Computed values

According to DFT-LDA, BaIr2Ni (R-3m) has a calculated band gap of 0.00 eV. At the DFT (r2SCAN) level, ordered Sc3Ga0.5Al0.5 (P4/mmm) shows an interband ε2 (3 eV) of 8.5 and an interband ε2 (5 eV) of 7.9. At the r2SCAN with HSE06 band edges level, Mg on Nd's site in NdB3O6 (C2/c) (remark: further charges may be stable) shows a zero phonon line (electron capture at charge 0) of 5.67 eV, a relaxation energy (electron capture at charge 0) of 1.32 eV, a mean phonon energy (electron capture at charge 0) of 98 meV, a classical barrier to nonradiative capture (electron capture at charge 0) of 3.59 eV, an emission peak if radiative (electron capture at charge 0) of 4.35 eV and an emission width at 300 K (electron capture at charge 0) of 0.87 eV. At the hybrid DFT (HSE06) level, YCo (Cmcm) (in the unit cell of YAl) (remark: doubtful: it relaxed to a cell whose proportions differ from the given one's by over 8%) shows a calculated band gap of 0.00 eV. At the r2SCAN+rVV10 level, RbAgZrSe3 (P21/m) shows a calculated least direct gap of 0.85 eV. According to r2SCAN+D3(BJ), LaBrI2 (Cmcm) (+3% biaxial strain in the (010) plane) has a lowest optical phonon at the zone centre (negative if imaginary) of 46.17 cm⁻¹. At the DFT (r2SCAN) level, Ni20Sn3B6 (Fm-3m) shows a shear modulus of 81.8 GPa, a Young's modulus of 219 GPa, a Poisson ratio of 0.34, a density of 8.95 g/cm³, a hydrostatic bulk modulus of 230 GPa and a universal anisotropy index of 0.03. At the r2SCAN+U level, GaMoO3 (R-3) shows a bulk modulus of 217 GPa. At the r2SCAN+U level, barium nickel vanadate (R-3) (600 K) shows a median speed (heat carriers along the best direction) of 2.1 km/s and a median lifetime (heat carriers along the best direction) of 2.7 ps. According to r2SCAN, against HSE06's band edges, K on Ba's site in BaO (P63/mmc) has a defect's acceptor level, above the valence-band top of 0.49 eV and a defect's deepest level, from the nearer band edge of 0.49 eV. According to DFT (r2SCAN), Mg3Pd3In (R-3m) has a mean Bader basin volume (Mg) of 6.5 Å³, a mean Bader basin volume (Pd) of 28.5 Å³ and a mean Bader basin volume (In) of 21.9 Å³. At the r2SCAN with HSE06 band edges level, an iodine atom occupying a tellurium lattice site (I(Te)) in ordered BeTe0.6Se0.4 (I-4m2) (crystallographic site 4f, (x, y, z) = (0, 0.5, 0.64)) shows a transition level above valence band (+1/-1) of 2.27 eV and a transition level below conduction band (+1/-1) of 0.38 eV.